Simulation summary

Mg3PtO2(BO3)2 (space group C2/m, monoclinic), temp. 600 K
functional: r²SCAN
grain-interior phonon thermal conductivity parallel to a at 100 nm grain size: 2.9 W m-1 K-1
κL along b in a single 100 nm grain: 14 W m-1 K-1
lattice contribution to the thermal conductivity along c within one grain of size 100 nm: 6.8 W m-1 K-1